At the r2SCAN level, CrB-type NbB [Cmcm] (biaxial ε∥ = +2%, (010) plane) shows a d_max from Nb to its first coordination shell of 2.561 Å and a strain along the (010) plane normal of -0.860 %.